{"formula": "In4Se3(010) covered by V(100)", "xc": "r2SCAN+rVV10 with HSE06 band edges", "remark": "this method failed a lab check: a barrier's change between two metals on one substrate", "φBn [eV]": 0.07, "φBp [eV]": 0.55}
{"formula": "Ta0.9Si0.1O2.45 gate dielectric on Si", "xc": "r2SCAN with hybrid band edges", "remark": "a learned potential made the glass; this method failed its lab check", "CBO (insulator relative to the semiconductor) [eV]": 0.642, "VBO (semiconductor relative to the insulator) [eV]": 4.029}
{"formula": "Ga on AlN(0001)", "xc": "r2SCAN with HSE06 band edges", "remark": "this method failed its lab check", "φBn [eV]": 2.38, "φBp [eV]": 3.23}
{"formula": "CaZrO3(010) covered by Ag2F(10-10)", "xc": "r2SCAN+rVV10 with HSE06 band edges", "remark": "this method failed a lab check: a barrier's change between two metals on one substrate", "φBn [eV]": 3.62, "φBp [eV]": 2.01}
{"formula": "La contact to In2AsP(110)", "xc": "r2SCAN with HSE06 band edges", "remark": "this method failed a lab check: a barrier's change between two contacts on one III–V crystal; this method failed a lab check: a barrier's change between two nitrides or other such compounds on Si or Ge", "φBn [eV]": 0.05, "φBp [eV]": 0.70}
{"formula": "RbCaF3(100) covered by cubic TaN(100)", "xc": "r2SCAN+rVV10 with HSE06 band edges", "remark": "this method failed a lab check: a barrier's change between two metals on one substrate", "φBn [eV]": 0.799, "φBp [eV]": 7.92}
{"formula": "Au3Cu contact to CdS(000-1)", "xc": "r2SCAN with HSE06 band edges", "remark": "this method failed its lab check", "φBn [eV]": 0.45, "φBp [eV]": 1.72}
{"formula": "LaCuO2(01-12) covered by Gd2BiO2(103)", "xc": "r2SCAN+rVV10 with HSE06 band edges", "remark": "this method failed a lab check: a barrier's change between two metals on one substrate; 4f levels left out", "φBn [eV]": 1.90, "φBp [eV]": 1.92}